Computed values

Calculations on substitutional Si on the In site (Si_In) (site 2 of 6) in trigonal In2NP (P3m1) (1 in 18) with r²SCAN+D3(BJ) (remark: doubtful: it includes the strain energy of another functional's geometry) yield a substitutional energy of -1.21 eV. With r²SCAN+rVV10, we obtain for trigonal barium scandium gold antimonide (BaScAu2Sb2) (P-3m1) an unscreened intraband plasma energy of 2.69 eV, a lowest bare plasma energy over all polarisations of 0.94 eV, a lowest-energy plasmon of 11.62 eV, a solar-weighted absorptance of an optically thick sample of 53 %, a fraction of daylight transmitted by a 10-nm-thick film of 28 % and a spectral width of the indefinite-permittivity range of 0.11 eV. Calculations on substitutional Al on the Si site (Al_Si) in hexagonal Bi2Si3O9 (P6_3/m) with r²SCAN with HSE06 band edges (remark: further charges may be stable) yield a no. of unpaired e⁻ (charge 0) of 1 and a no. of unpaired e⁻ (charge -1) of 0.00. With r²SCAN+rVV10 shifted to the HSE06 gap, we obtain for monoclinic PdH6C4O4 (P2_1/m) a RI (long-wavelength limit) of 1.67, an electronic dielectric constant of 2.79, a RI at 589 nm of 1.70, a Δn(λ → ∞) of 0.070, a Δn(589 nm) of 0.071 and a threshold energy for direct absorption of 1 per micrometer of 4.69 eV. With r²SCAN, we obtain for monoclinic ZnSrGe2O6 (C2/c) an energy above hull (E_hull) of 67 meV per atom, an E_coh of 4.89 eV per atom and a crystallographic density Dx of 4.53 g/cm3. Calculations on monoclinic ordered Sc3AsSe0.5S1.5 (C2/m) with r²SCAN yield an unscreened intraband plasma energy of 3.87 eV, a lowest bare plasma energy over all polarisations of 3.54 eV, a lowest-energy plasmon of 18.61 eV, a solar-weighted absorptance of an optically thick sample of 51 %, a fraction of daylight transmitted by a 10-nm-thick film of 62 % and a spectral width of the indefinite-permittivity range of 0.00 eV. With HSE, we obtain for B on N's site in h-BN (P63/mmc) (remark: B_N(+1) may not be converged) a trap level Et − Ev (1+/0) of 0.59 eV and a donor ionization energy (1+/0) of 4.96 eV. With r²SCAN+rVV10, we obtain for tetragonal indium antimonide (InSb3) (P4/nmm) a g(EF) of 0.24 per eV per atom. Calculations on tetragonal La-Ni-Ga compound LaNi2Ga2 (I4/mmm) with r²SCAN yield an unscreened intraband plasma energy of 5.22 eV, a lowest bare plasma energy over all polarisations of 3.53 eV, a lowest-energy plasmon of 13.43 eV, a localized surface plasmon resonance quality factor −ε1/ε2 at 633 nm of 0.49, a solar-weighted absorptance of an optically thick sample of 37 % and a fraction of daylight transmitted by a 10-nm-thick film of 33 %. With r²SCAN, we obtain for monoclinic NdK2P5O15 (Cc) an electronic dielectric constant of 2.50, an ionic contribution to the dielectric constant of 4.92, a refr. index of 1.58, a Δn of 0.019, a below-bandgap Fresnel reflectance of 0.050 and an electronic dipole polarizability of 25.8 Å³ per formula unit. With r²SCAN+rVV10 shifted to the HSE06 gap, we obtain for monoclinic ordered Cs0.5Rb0.5OsO4 (C2/m) a calculated onset energy in excess of the band gap Eg of 0.01 eV, a threshold energy for direct absorption of 10 per micrometer of 5.21 eV, an absorption coefficient at 589 nm from direct transitions of 0.00 per μm and an ideal solar cell efficiency for a 0.5 μm thick absorber with direct absorption only of 13.5 %. With r²SCAN with HSE06 band edges, we obtain for Fe on Ga's site in Ca6GaN5 (P63/mcm) (remark: further charges may be stable) a trap depth Ec − Et (2+/1+) of 1.53 eV. Calculations on paraelectric SbSI with PBE0 yield a calculated energy band gap of 2.99 eV. In experiments on it, the optical gap is 1.95 eV (paraelectric, 300 K, optical absorption edge). Calculations on Ge5Si3 (P63mc) with HSE yield a total magnetic moment per atom of 0.00 μB/atom. With HSE, we obtain for tetragonal Zn2AsI (I-42d) a calculated energy band gap of 2.30 eV. Calculations on NaFe2IO6 (R3) with vdW-DF2 yield a calculated energy band gap of 1.03 eV.